Calculated properties

In₃La₄Mg (space group I4/mmm, No. 139) by r2SCAN meta-GGA => unit-cell volume 498.2 Å³, number of formula units Z 2
AlMgPt₆ (space group Fm3̄m, No. 225) by HSE06 hybrid DFT => unit-cell volume 473.5 Å³, number of formula units Z 4
ilmenite-type MgO₃Ti by DFT (PBEsol) => unit-cell volume (hexagonal axes, Z = 6) 306.0 Å³
Y5AsTe4 (space group I4/mmm) by r2SCAN+rVV10 => cell volume 561.6 Å³, number of formula units Z 2
SSe₂TeZn₄ (space group C2/m, No. 12) by PET-OMAD-S (machine-learned potential) => cell volume 303.4 Å³, number of atoms in the cell 16, volume per atom 18.96 Å³
BiMoO4Cl (space group Pca21) by r2SCAN+D4 => volume of the conventional unit cell (Z = 4) 447.7 Å³, volume per atom 15.99 Å³
Hf₂S₃Te (space group P3m1, No. 156) by r2SCAN+D3(BJ) => cell volume (6 atoms) 146.0 Å³
MoN₂W (space group P6̄m2, No. 187) by PET-OMat-S (machine-learned potential) => unit-cell volume 41.09 Å³, number of formula units Z 1